compound & space group & method & result \\
\hline
ordered In$_{0.5}$Ga$_{0.5}$S & P$\bar{3}$m1, trigonal & optB88-vdW & unit cell volume 197.7 Å³; number of atoms in the cell 8 \\
K$_2$CN$_4$O$_5$ & P2$_1$/c, monoclinic & r²SCAN & cell volume V (Z = 4) 662.9 Å³; volume per atom 13.81 Å³ \\
FeCo8 & C2/m & PET-OMat-S (machine-learned potential) & unit cell volume 197.5 Å³; number of formula units Z 2 \\
GaPSe3 & R-3 & LDA & unit cell volume (hexagonal axes, Z = 6) 673.0 Å³ \\
In$_3$AlN$_3$As & Cm, monoclinic & LDA & cell volume 259.5 Å³; number of formula units Z 2 \\
ordered Ge$_{0.125}$Si$_{0.875}$ & P3m1, trigonal & Tersoff (force field) & cell volume (8 atoms) 162.7 Å³ \\
MgSc2Zr & P4/mmm & GGA-PBEsol & unit-cell volume (Z = 1) 91.16 Å³ \\
VRu$_3$Si$_2$ & P4/mmm, tetragonal & MACE-MPA-0 (machine-learned potential) & volume of the conventional unit cell (Z = 1) 77.41 Å³ \\
SnC$_2$Si$_9$ & P3, trigonal & GFN1-xTB (tight binding) & cell volume V 218.4 Å³; number of formula units Z 1 \\
ordered In$_{0.5}$Al$_{1.5}$NP & P3m1, trigonal & GGA-PBEsol & unit cell volume (8 atoms) 128.1 Å³ \\
Ba$_2$GaSe$_4$ & P2$_1$/c, monoclinic & GGA-PBE & unit cell volume (Z = 8) 1772 Å³ \\
GdBi$_{18}$Sb$_5$Se$_{36}$ & Pm, monoclinic & r²SCAN+rVV10 & cell volume 1753 Å³; number of formula units Z 1; volume per atom 29.21 Å³ \\
HfTi2VO8 & Imm2 & MACE-MPA-0 (machine-learned potential) & unit cell volume (24 atoms) 268.8 Å³ \\
ordered Sn$_{0.5}$Ge$_{0.25}$Si$_{0.25}$O$_2$ & I$\bar{4}$, tetragonal & GGA-PBE & cell volume V (24 atoms) 255.1 Å³ \\
CsK2TlCl4 & P2/m & r²SCAN+D4 & unit cell volume 271.9 Å³; number of formula units Z 1 \\
LaPd$_2$Ge$_2$ & I4/mmm, tetragonal & r²SCAN & unit cell volume (Z = 2) 194.6 Å³ \\
TaMoN & P3m1 & LDA & volume of the unit cell (Z = 1) 37.39 Å³ \\
Bi6O8Te & R-3 & r²SCAN & conventional cell volume (hexagonal axes, 45 atoms) 964.2 Å³; volume per atom 21.43 Å³ \\
CaHf$_3$C$_2$N$_2$ & R$\bar{3}$m, rhombohedral & r²SCAN & volume of the unit cell (hexagonal axes, Z = 3) 306.2 Å³ \\
LiCoMnO$_4$ & P4$_1$22, tetragonal & r²SCAN+U & unit cell volume (28 atoms) 259.6 Å³ \\
ordered CuAlTe$_{0.25}$Se$_{0.75}$S & P1, triclinic & r²SCAN & unit cell volume (16 atoms) 328.8 Å³ \\
La$_5$MnOs$_3$O$_{16}$ & P$\bar{1}$, triclinic & PBE+U & unit cell volume 332.0 Å³; number of atoms in the cell 25; volume per atom 13.28 Å³ \\
CO2 & I-4m2 & PBEsol+D3(BJ) & volume of the unit cell (Z = 8) 191.6 Å³ \\
NaSrBO$_3$ & C2/m, monoclinic & GGA-PBEsol & unit-cell volume (Z = 4) 290.8 Å³ \\
Sr2MgBi2 & Cmc21 & r²SCAN+rVV10 & unit cell volume 705.0 Å³; number of atoms in the cell 20 \\
MoSi2-type Ti$_2$Zn & - & GGA-PBE & conventional cell volume (Z = 2) 98.10 Å³; volume per atom 16.35 Å³ \\
Ta$_3$Mo$_3$Sb$_2$ & R32, rhombohedral & PET-OMat-S (machine-learned potential) & unit cell volume (hexagonal axes) 423.3 Å³; number of atoms in the cell 24 \\
Ca$_2$CN$_2$BrI & Cm, monoclinic & GGA-PBEsol & cell volume 313.1 Å³; number of atoms in the cell 14 \\
PbTiO$_3$ & I4/mcm, tetragonal & GGA-PBE & conventional cell volume (20 atoms) 249.9 Å³ \\
ScIn2AlN4 & Amm2 & GGA-PBEsol & unit cell volume 220.6 Å³; number of atoms in the cell 16; volume per atom 13.79 Å³ \\
FeB-type ZrGe & - & GGA-PBEsol & conventional cell volume 146.5 Å³; number of formula units Z 4 \\
ScTaO$_4$ & P$\bar{4}$m2, tetragonal & AM05 & volume of the conventional unit cell 62.64 Å³; number of atoms in the cell 6 \\